Computed values

[G0W0@HSE06] F8Li2Mn3 (R-3m, No. 166), start: HSE06: G0W0 quasiparticle band gap with an HSE06 starting point = 7.28 eV, minimum spin-conserving direct band gap (HSE06+G0W0) = 7.28 eV, exchange splitting of the conduction band minimum from G0W0 on top of HSE06 = 0.62 eV, VBM exchange splitting ΔE_ex (G₀W₀/HSE06) = 3.24 eV